Computed values

NiV2O6 (nickel(II) metavanadate) [C2/c] was studied in r²SCAN+U, where its heat capacity at constant volume (50 K) equals 26.1 J/(mol K), its heat capacity at constant volume (100 K) equals 72.9 J/(mol K), its heat capacity at constant volume (200 K) equals 131.4 J/(mol K), its heat capacity at constant volume (298 K) equals 162.9 J/(mol K), its heat capacity at constant volume (600 K) equals 202.5 J/(mol K) and its heat capacity at constant volume (1000 K) equals 216.0 J/(mol K).

Within PBEsol+DMFT, the W-Mo-Ir-Pt compound WMoIrPt [Pmmm] is found to have a Sommerfeld coefficient γ of 5.908 mJ/(mol K²).

Ba6Pt2N [P21/c] was studied in r2SCAN meta-GGA, where its convex hull distance ΔE_hull equals 73 meV per atom, its atomisation energy per atom equals 3.76 eV/atom, its N(E_F) equals 0.73 per eV per atom, its bare electronic specific heat coefficient γ equals 15.48 mJ/(mol K²), its calculated density equals 6.19 g cm⁻³ and its ΔH_f (incl. SOC) equals -0.579 eV/atom.

Within r2SCAN meta-GGA, the Hf-Ni-Rh compound Hf3Ni2Rh [Cmmm] is found to have a convex hull distance ΔE_hull of 92 meV per atom, an atomisation energy per atom of 6.20 eV/atom, a N(E_F) of 0.64 per eV per atom, a bare electronic specific heat coefficient γ of 9.12 mJ/(mol K²), a calculated density of 12.83 g cm⁻³ and a ΔH_f (incl. SOC) of -0.566 eV/atom.

the iron rhodium zinc germanide FeRh4Zn2Ge [P4/mmm] was studied in r2SCAN meta-GGA, where its convex hull distance ΔE_hull equals 2 meV per atom, its atomisation energy per atom equals 4.65 eV/atom, its N(E_F) equals 0.17 per eV per atom, its bare electronic specific heat coefficient γ equals 3.28 mJ/(mol K²) and its calculated density equals 10.46 g cm⁻³.

Li3Pd4Ga2 [P-3m1] was studied in r2SCAN meta-GGA, where its convex hull distance ΔE_hull equals 5 meV per atom, its atomisation energy per atom equals 3.62 eV/atom, its N(E_F) equals 0.25 per eV per atom, its bare electronic specific heat coefficient γ equals 5.31 mJ/(mol K²) and its calculated density equals 7.90 g cm⁻³.

amorphous Ti28W28Co27N17 was studied in r2SCAN meta-GGA (remark: a learned potential made the glass), where its S_vib(300 K) equals 3.37 k_B per atom and its zero-point energy equals 45.0 meV per atom.

Within PBEsol+DMFT, the niobium vanadium silicide NbVSi [P4/nmm] is found to have a Sommerfeld coefficient γ of 4.218 mJ/(mol K²).

the strontium gold germanide Sr3Au9Ge2 [Pnnm] was studied in r2SCAN meta-GGA, where its convex hull distance ΔE_hull equals 5 meV per atom, its atomisation energy per atom equals 3.71 eV/atom, its N(E_F) equals 0.38 per eV per atom, its bare electronic specific heat coefficient γ equals 12.3 mJ/(mol K²), its calculated density equals 11.95 g cm⁻³ and its ΔH_f (incl. SOC) equals -0.574 eV/atom.

Within r2SCAN meta-GGA, Fe2Ta11Se8 [Pnnm] is found to have a convex hull distance ΔE_hull of 12 meV per atom, an atomisation energy per atom of 6.17 eV/atom, a N(E_F) of 0.39 per eV per atom, a bare electronic specific heat coefficient γ of 19.3 mJ/(mol K²), a calculated density of 11.11 g cm⁻³ and a ΔH_f (incl. SOC) of -0.597 eV/atom.

Within r2SCAN meta-GGA, the Ba-Ca-Mg compound BaCaMg17 [R3m] is found to have a convex hull distance ΔE_hull of 11 meV per atom, an atomisation energy per atom of 1.79 eV/atom, a N(E_F) of 0.48 per eV per atom, a bare electronic specific heat coefficient γ of 21.5 mJ/(mol K²) and a calculated density of 2.00 g cm⁻³.

AgAlSeS [I212121] was studied in r2SCAN meta-GGA, where its S_vib(50 K) equals 25.2 J/(mol K), its S_vib(100 K) equals 56.0 J/(mol K), its S_vib(200 K) equals 104.4 J/(mol K), its S_vib(298 K) equals 138.8 J/(mol K), its S_vib(600 K) equals 204.4 J/(mol K) and its S_vib(1000 K) equals 254.8 J/(mol K).

the Ir-Cu-Zn compound IrCuZn6 [Pmm2] was studied in r2SCAN meta-GGA, where its convex hull distance ΔE_hull equals 38 meV per atom, its atomisation energy per atom equals 2.65 eV/atom, its N(E_F) equals 0.28 per eV per atom, its bare electronic specific heat coefficient γ equals 5.36 mJ/(mol K²), its calculated density equals 10.01 g cm⁻³ and its ΔH_f (incl. SOC) equals -0.162 eV/atom.

Within r2SCAN meta-GGA, the Ti-Nb-Ni compound TiNbNi2 [P4/mmm] is found to have a convex hull distance ΔE_hull of 90 meV per atom, an atomisation energy per atom of 5.35 eV/atom, a N(E_F) of 0.81 per eV per atom, a bare electronic specific heat coefficient γ of 7.68 mJ/(mol K²) and a calculated density of 7.80 g cm⁻³.

the Y-Mg-Ga compound YMg4Ga2 [P42/mnm] was studied in r2SCAN meta-GGA, where its convex hull distance ΔE_hull equals 46 meV per atom, its atomisation energy per atom equals 2.66 eV/atom, its N(E_F) equals 0.44 per eV per atom, its bare electronic specific heat coefficient γ equals 7.28 mJ/(mol K²) and its calculated density equals 3.59 g cm⁻³.

Within r2SCAN meta-GGA, YScNi [P21/m] is found to have a convex hull distance ΔE_hull of 27 meV per atom, an atomisation energy per atom of 4.55 eV/atom, a N(E_F) of 1.04 per eV per atom, a bare electronic specific heat coefficient γ of 7.35 mJ/(mol K²) and a calculated density of 5.03 g cm⁻³.